{"compound": "PdAg3", "space_group": "Pm-3m, no. 221", "method": "DFT (r2SCAN)", "mean carrier speed at the Fermi energy [10⁵ m/s]": 9.818, "direction-averaged Drude plasma frequency [eV]": 7.415, "ρ × λ (directional average) [10⁻¹⁶ Ω m²]": 9.993}